Computed values

At the r2SCAN with HSE06 band edges level, the N_{O} defect in WSc₆O₁₂ (space group No. 148) (at (0.02, 0.18, 0.88), Wyckoff 18f) (remark: further charges may be stable) shows a zero-phonon line for electron capture in charge state 0 of 3.27 eV, a Franck-Condon shift d_FC for capture of an electron by a center of charge 0 of 1.51 eV, a mean energy of the phonons coupled to electron capture by a center of charge 0 of 59 meV, a lower bound on the electron–phonon coupling strength (Huang–Rhys S) for electron capture at defect charge 0 of 25.6, a classical barrier for electron capture by multiphonon emission at a center of charge 0 of 0.52 eV and a luminescence peak if a centre of charge 0 captures an electron radiatively of 1.77 eV.

According to r2SCAN+rVV10 with HSE06 band edges, Ba vacancy in Ba3InSe4Br (space group I4/mcm) (site 8h at 0.15 0.65 0) (remark: further charges may be stable) has a zero-phonon line for electron capture in charge state -1 of 2.25 eV, a Franck-Condon shift d_FC for capture of an electron by a center of charge -1 of 0.91 eV, a mean energy of the phonons coupled to electron capture by a center of charge -1 of 17 meV, a lower bound on the electron–phonon coupling strength (Huang–Rhys S) for electron capture at defect charge -1 of 55.2, a classical barrier for electron capture by multiphonon emission at a center of charge -1 of 0.49 eV and a luminescence peak if a centre of charge -1 captures an electron radiatively of 1.33 eV.

According to r2SCAN with HSE06 band edges, the N_{O} defect in RhInSr₃O₆ (space group No. 167) has a ZPL position for hole capture by a center of charge -1 of 1.76 eV.

At the r2SCAN with HSE06 band edges level, Cl on O's site in α-TeO2 (space group P41212) shows a ZPL position for hole capture by a center of charge -1 of 2.84 eV, a structural relaxation energy after a defect of charge -1 captures a hole of 0.96 eV, a ⟨ħω⟩ (h⁺ capture, initial q = -1) of 44 meV, a classical NMP hole-capture barrier (initial charge state -1) of 0.92 eV, a vertical emission energy for radiative hole capture by the -1 state of 1.88 eV and an emission FWHM at 300 K for hole capture in charge state -1 of 0.58 eV.

At the r2SCAN+rVV10 with HSE06 band edges level, the Zr_{Nd} defect in Sc₂NdNa₃Te₆ (space group No. 12) shows a ZPL position for hole capture by a center of charge 0 of 1.01 eV, a structural relaxation energy after a defect of charge 0 captures a hole of 0.21 eV, a ⟨ħω⟩ (h⁺ capture, initial q = 0) of 21 meV, a lower bound on the HR factor for hole capture at charge 0 of 9.8, a classical NMP hole-capture barrier (initial charge state 0) of 0.80 eV and a vertical emission energy for radiative hole capture by the 0 state of 0.81 eV.

At the r2SCAN with HSE06 band edges level, the V_{N} defect in CuCaN (space group No. 131) shows a ZPL position for hole capture by a center of charge 0 of 1.20 eV, a structural relaxation energy after a defect of charge 0 captures a hole of 0.18 eV, a ⟨ħω⟩ (h⁺ capture, initial q = 0) of 40 meV, a lower bound on the HR factor for hole capture at charge 0 of 4.6, a classical NMP hole-capture barrier (initial charge state 0) of 1.46 eV and a vertical emission energy for radiative hole capture by the 0 state of 1.02 eV.

According to r2SCAN with HSE06 band edges, the V_{S} defect in BeZn₃S₄ (space group No. 121) (remark: further charges may be stable) has a zero-phonon line for electron capture in charge state +2 of 2.05 eV, a Franck-Condon shift d_FC for capture of an electron by a center of charge +2 of 0.89 eV, a mean energy of the phonons coupled to electron capture by a center of charge +2 of 19 meV, a lower bound on the electron–phonon coupling strength (Huang–Rhys S) for electron capture at defect charge +2 of 47.0, a classical barrier for electron capture by multiphonon emission at a center of charge +2 of 0.38 eV and a luminescence peak if a centre of charge +2 captures an electron radiatively of 1.17 eV.

At the r2SCAN with HSE06 band edges level, Cl on O's site in Lu2O2(O2) (space group C2/m) (site 4i at 0.4 0 0.55) shows a zero-phonon line for electron capture in charge state 0 of 3.01 eV, a Franck-Condon shift d_FC for capture of an electron by a center of charge 0 of 1.34 eV, a mean energy of the phonons coupled to electron capture by a center of charge 0 of 52 meV, a lower bound on the electron–phonon coupling strength (Huang–Rhys S) for electron capture at defect charge 0 of 25.5, a classical barrier for electron capture by multiphonon emission at a center of charge 0 of 0.52 eV and a luminescence peak if a centre of charge 0 captures an electron radiatively of 1.67 eV.

According to r2SCAN+rVV10 with HSE06 band edges, the Hᵢ defect in NbAgRb₂S₄ (space group No. 70) has a ZPL position for hole capture by a center of charge 0 of 1.82 eV, a structural relaxation energy after a defect of charge 0 captures a hole of 0.44 eV, a ⟨ħω⟩ (h⁺ capture, initial q = 0) of 40 meV, a lower bound on the HR factor for hole capture at charge 0 of 11.1, a classical NMP hole-capture barrier (initial charge state 0) of 1.07 eV and a vertical emission energy for radiative hole capture by the 0 state of 1.37 eV.

According to r2SCAN with HSE06 band edges, S vacancy in Ca2AgBiS4 (space group Fmm2) (site 8d at 0.24 0 0.71) (remark: further charges may be stable) has a zero-phonon line for electron capture in charge state +2 of 0.69 eV, a Franck-Condon shift d_FC for capture of an electron by a center of charge +2 of 0.56 eV, a mean energy of the phonons coupled to electron capture by a center of charge +2 of 13 meV, a lower bound on the electron–phonon coupling strength (Huang–Rhys S) for electron capture at defect charge +2 of 44.6 and a classical barrier for electron capture by multiphonon emission at a center of charge +2 of 0.01 eV.

According to r2SCAN with HSE06 band edges, Al vacancy in GaAl3N4 (space group Cm) (site 2a at 0.75 0 0.08) has a zero-phonon line for electron capture in charge state -2 of 1.81 eV, a Franck-Condon shift d_FC for capture of an electron by a center of charge -2 of 0.70 eV, a mean energy of the phonons coupled to electron capture by a center of charge -2 of 76 meV, a lower bound on the electron–phonon coupling strength (Huang–Rhys S) for electron capture at defect charge -2 of 9.2, a classical barrier for electron capture by multiphonon emission at a center of charge -2 of 0.45 eV and a luminescence peak if a centre of charge -2 captures an electron radiatively of 1.12 eV.

At the r2SCAN with HSE06 band edges level, the Ptᵢ defect in PtNa₂Se₂ (space group No. 36) (remark: further charges may be stable) shows a zero-phonon line for electron capture in charge state +1 of 1.25 eV, a Franck-Condon shift d_FC for capture of an electron by a center of charge +1 of 0.19 eV, a mean energy of the phonons coupled to electron capture by a center of charge +1 of 17 meV, a lower bound on the electron–phonon coupling strength (Huang–Rhys S) for electron capture at defect charge +1 of 11.2, a classical barrier for electron capture by multiphonon emission at a center of charge +1 of 1.44 eV and a luminescence peak if a centre of charge +1 captures an electron radiatively of 1.05 eV.

At the r2SCAN with HSE06 band edges level, the v_{V} defect in half-Heusler RuVSb shows a ZPL position for hole capture by a center of charge -3 of 0.60 eV, a structural relaxation energy after a defect of charge -3 captures a hole of 0.14 eV, a ⟨ħω⟩ (h⁺ capture, initial q = -3) of 18 meV, a lower bound on the HR factor for hole capture at charge -3 of 7.8, a classical NMP hole-capture barrier (initial charge state -3) of 0.38 eV and a vertical emission energy for radiative hole capture by the -3 state of 0.46 eV.

At the r2SCAN with HSE06 band edges level, interstitial F in AgAuF4 (space group I4/mcm) shows a ZPL position for hole capture by a center of charge -1 of 1.52 eV, a structural relaxation energy after a defect of charge -1 captures a hole of 0.21 eV, a vertical emission energy for radiative hole capture by the -1 state of 1.30 eV and an emission FWHM at 300 K for hole capture in charge state -1 of 0.25 eV.

According to r2SCAN+rVV10 with HSE06 band edges, N on O's site in V2O3(SeO3)2 (space group P21/c) (site 4e at 0.06 0.54 0.84) (remark: further charges may be stable) has a ZPL position for hole capture by a center of charge -1 of 1.88 eV, a structural relaxation energy after a defect of charge -1 captures a hole of 0.90 eV, a ⟨ħω⟩ (h⁺ capture, initial q = -1) of 59 meV, a lower bound on the HR factor for hole capture at charge -1 of 15.3, a classical NMP hole-capture barrier (initial charge state -1) of 0.27 eV and a vertical emission energy for radiative hole capture by the -1 state of 0.98 eV.

At the r2SCAN with HSE06 band edges level, the Hᵢ defect in ZnRb₂H₄ (space group No. 62) (remark: further charges may be stable) shows a ZPL position for hole capture by a center of charge -1 of 3.15 eV, a structural relaxation energy after a defect of charge -1 captures a hole of 1.60 eV, a vertical emission energy for radiative hole capture by the -1 state of 1.55 eV and an emission FWHM at 300 K for hole capture in charge state -1 of 0.73 eV.